DFT results

Compound & Space group & Method & Result \\
\hline
GaB$_{5}$P$_{6}$ & Cm & PBE & unit cell volume (24 atoms) 313.3 Å³ \\
ordered NbW$_{0.5}$Mo$_{0.5}$S$_{4}$ & Pmm2 & r²SCAN+D3(BJ) & unit cell volume (12 atoms) 224.3 Å³ \\
CoAl$_{2}$ & Fd$\bar{3}$m & r2SCAN & unit cell volume 1252 Å³; number of atoms in the cell 96 \\
Mg6AlSn & P-6m2 & revPBE+D3(BJ) & unit cell volume 162.1 Å³; number of formula units Z 1 \\